* orthorhombic BaZnS2 (barium zinc sulfide) (space group Pnma): r2SCAN+rVV10 a-axis hole mass m_h,a 1.5 m₀, m*_h,∥c 3.7 m₀, m_h* along b 5.9 m₀
* rhombohedral Ag-Cu compound Ag2Cu5 (space group R-3m): HSE06 hybrid DFT heat of formation 0.1 eV/atom